Formula, Space group, Method, Total magnetic moment per atom [Bohr magnetons per atom]
CsLiNp2Te4, Cmcm, r²SCAN+rVV10, 0.00
LaAlNpO6, P-31c, r2SCAN, 0.11
cementite-type tricobalt carbide, -, r2SCAN, 0.98
LaMnAl11O19, P63mc, r²SCAN+U, 0.00